First-principles data

- Ra4ScWReO12 [R3m]: r2SCAN energy above the hull (EAH) 0.0 meV atom⁻¹, cohesive energy (E$_{coh}$) 5.99 eV/atom, crystal density 8.89 g/cm^3, E$_{form}$ (SOC) -2.855 eV/atom
- Na3Li3Fe2(CO3)2(PO4)2 [P1]: r2SCAN+U energy above the hull (EAH) 30 meV atom⁻¹, crystal density 2.97 g/cm^3
- Cs5LiSb2 [P63/mmc]: r2SCAN+rVV10 energy above the hull (EAH) 31 meV atom⁻¹, cohesive energy (E$_{coh}$) 1.97 eV/atom, crystal density 3.84 g/cm^3, E$_{form}$ (SOC) -0.581 eV/atom
- VOF$_{3}$ (vanadium trifluoride oxide) [Pm]: r2SCAN+rVV10 energy above the hull (EAH) 19 meV atom⁻¹, cohesive energy (E$_{coh}$) 4.96 eV/atom, crystal density 3.42 g/cm^3 [experiment: VOF3 (phase not stated): density 2.459 g/cm³ (293 K, pycnometry)]
- FrSnSe$_{3}$ [P$\bar{1}$]: r2SCAN+rVV10 energy above the hull (EAH) 0.0 meV atom⁻¹, crystal density 5.56 g/cm^3, E$_{form}$ (SOC) -0.794 eV/atom
- PdGa$_{2}$I$_{8}$ [C2/m]: r2SCAN+rVV10 energy above the hull (EAH) 6 meV atom⁻¹, cohesive energy (E$_{coh}$) 2.48 eV/atom, crystal density 4.88 g/cm^3, E$_{form}$ (SOC) -0.451 eV/atom
- HoTm$_{2}$YN$_{4}$ [P2/m]: r2SCAN (remark: 4f levels left out) energy above the hull (EAH) 6 meV atom⁻¹, crystal density 9.56 g/cm^3
- Y2Ag2US6 [C2/m]: r2SCAN energy above the hull (EAH) 18 meV atom⁻¹, cohesive energy (E$_{coh}$) 5.00 eV/atom, crystal density 4.95 g/cm^3, E$_{form}$ (SOC) -1.616 eV/atom
- TlAgNpS3 [Cmcm]: r2SCAN energy above the hull (EAH) 0.0 meV atom⁻¹, cohesive energy (E$_{coh}$) 4.18 eV/atom, crystal density 7.14 g/cm^3, E$_{form}$ (SOC) -1.115 eV/atom
- CsOH·2H2O [Pca21]: r2SCAN energy above the hull (EAH) 0.0 meV atom⁻¹, cohesive energy (E$_{coh}$) 3.55 eV/atom, crystal density 3.07 g/cm^3
- RaRe$_{2}$O$_{8}$ [P$\bar{3}$m1]: r2SCAN+rVV10 energy above the hull (EAH) 0.0 meV atom⁻¹, cohesive energy (E$_{coh}$) 5.82 eV/atom, crystal density 6.03 g/cm^3, E$_{form}$ (SOC) -2.128 eV/atom
- C$_{16}$H$_{14}$O$_{4}$ [Cc]: r2SCAN+rVV10 energy above the hull (EAH) 235 meV atom⁻¹, cohesive energy (E$_{coh}$) 5.12 eV/atom, crystal density 1.47 g/cm^3
- CuHF$_{3}$ [P2$_{1}$/c]: r2SCAN+U energy above the hull (EAH) 22 meV atom⁻¹, crystal density 3.91 g/cm^3
- CuInSiS$_{4}$ [I$\bar{4}$]: r2SCAN energy above the hull (EAH) 0.0 meV atom⁻¹, cohesive energy (E$_{coh}$) 3.95 eV/atom, crystal density 3.64 g/cm^3
- La$_{2}$Be$_{2}$GeO$_{7}$ [P$\bar{4}$2$_{1}$m]: r2SCAN energy above the hull (EAH) 0.0 meV atom⁻¹, cohesive energy (E$_{coh}$) 6.37 eV/atom, crystal density 5.45 g/cm^3
- LaTeO4Cl [C2/m]: r2SCAN energy above the hull (EAH) 100 meV atom⁻¹, cohesive energy (E$_{coh}$) 4.68 eV/atom, crystal density 4.35 g/cm^3, E$_{form}$ (SOC) -1.980 eV/atom
- CaP3O9 [C2221]: r2SCAN energy above the hull (EAH) 89 meV atom⁻¹, cohesive energy (E$_{coh}$) 5.29 eV/atom, crystal density 2.64 g/cm^3
- AgCuZrSe$_{3}$ [P2$_{1}$/m]: r2SCAN energy above the hull (EAH) 24 meV atom⁻¹, cohesive energy (E$_{coh}$) 4.19 eV/atom, crystal density 6.32 g/cm^3
- TlYSe$_{2}$ [R$\bar{3}$m]: r2SCAN+rVV10 energy above the hull (EAH) 0.0 meV atom⁻¹, cohesive energy (E$_{coh}$) 4.63 eV/atom, crystal density 6.56 g/cm^3, E$_{form}$ (SOC) -1.569 eV/atom [experiment: TlYSe2 (monoclinic): density 6.34 g/cm³ (X-ray)]
- CaV(PO$_{4}$)$_{2}$ [C2/m]: r2SCAN+U energy above the hull (EAH) 0.0 meV atom⁻¹, crystal density 3.26 g/cm^3
- Na$_{2}$Mn$_{2}$OSe$_{2}$ [I4/mmm]: r2SCAN energy above the hull (EAH) 9 meV atom⁻¹, cohesive energy (E$_{coh}$) 3.75 eV/atom, crystal density 4.25 g/cm^3
- Cu2BeSnSe4 [I-4]: r2SCAN energy above the hull (EAH) 18 meV atom⁻¹, cohesive energy (E$_{coh}$) 3.60 eV/atom, crystal density 5.50 g/cm^3, E$_{form}$ (SOC) -0.481 eV/atom
- Ca$_{3}$SeF$_{3}$ [R$\bar{3}$]: r2SCAN energy above the hull (EAH) 92 meV atom⁻¹, cohesive energy (E$_{coh}$) 4.93 eV/atom, crystal density 3.17 g/cm^3
- CsKRhF$_{6}$ [P312]: r2SCAN energy above the hull (EAH) 54 meV atom⁻¹, cohesive energy (E$_{coh}$) 3.77 eV/atom, crystal density 3.25 g/cm^3